* Fe5Rh6Ge [P2/m]: r²SCAN magnetisation 1.54 T, spin polarisation at Fermi level -34 %